{"formula": "KTl2VO4", "sg": "Pmn2_1", "xc": "r²SCAN+rVV10", "hole effective mass along a [m_e]": 0.89, "effective mass of holes in the c direction [m_e]": 1.8, "hole effective mass along b [m_e]": 12}
{"formula": "Mg3In2Cl8", "sg": "C2/m", "xc": "r²SCAN+rVV10", "effective hole mass along a direction tilted 4° from the normal to the b–c plane [m_e]": 0.54, "m* of holes at 4° from the c-axis [m_e]": 1.9, "hole effective mass along b [m_e]": 6.6}
{"formula": "KLiCdS2", "sg": "P3m1", "xc": "r²SCAN", "in-plane (ab) hole effective mass [m_e]": 1.2, "effective mass of holes in the c direction [m_e]": 4.7}
{"formula": "AcTcO4F2", "sg": "P1", "xc": "r²SCAN", "hole eff. mass (8° from [1−10]) [m_e]": 3.6, "hole effective mass at 10 degrees from the direction perpendicular to the ab plane [m_e]": 11, "hole eff. mass (7° from [110]) [m_e]": 30}
{"formula": "RbPr2CuS4", "sg": "Cmcm", "xc": "r²SCAN+rVV10", "hole effective mass along a [m_e]": 0.84, "effective mass of holes in the c direction [m_e]": 2.5, "hole effective mass along b [m_e]": 7.2}
{"formula": "delafossite silver cobaltite", "sg": "R-3m", "xc": "r²SCAN+U", "in-plane (ab) hole effective mass [m_e]": 2.4, "effective mass of holes in the c direction [m_e]": 2.8}
{"formula": "SrMn(PO4)2", "sg": "C2/m", "xc": "r²SCAN+U", "hole effective mass along b [m_e]": 1.4, "m* of holes at 33° from the c-axis [m_e]": 2.2, "effective hole mass along a direction tilted 33° from the normal to the b–c plane [m_e]": 19}
{"formula": "Cu2HgI3Cl", "sg": "Cm", "xc": "r²SCAN+rVV10", "hole effective mass along b [m_e]": 0.79, "hole effective mass at 25 degrees from the direction perpendicular to the ab plane [m_e]": 1.4, "hole eff. mass (11° from [10−1]) [m_e]": 2.6}
{"formula": "Sr6Si2O", "sg": "P2_1/c", "xc": "r²SCAN", "m* of holes at 7° from the c-axis [m_e]": 1.3, "hole effective mass along b [m_e]": 3.2, "effective hole mass along a direction tilted 7° from the normal to the b–c plane [m_e]": 4.8}
{"formula": "Li2USn3Se6", "sg": "C2/m", "xc": "r²SCAN+rVV10", "m* of holes at 4° from the c-axis [m_e]": 0.32, "effective hole mass along a direction tilted 4° from the normal to the b–c plane [m_e]": 0.48, "hole effective mass along b [m_e]": 0.73}
{"formula": "Ag(C2H6N2S)(CN)", "sg": "P-1", "xc": "r²SCAN+rVV10", "hole effective mass along a [m_e]": 0.63, "m* of holes at 14° from the c-axis [m_e]": 11}
{"formula": "cadmium orthogermanate", "sg": "Fddd", "xc": "r²SCAN", "hole effective mass along a [m_e]": 2.0, "effective mass of holes in the c direction [m_e]": 3.0, "hole effective mass along b [m_e]": 8.2}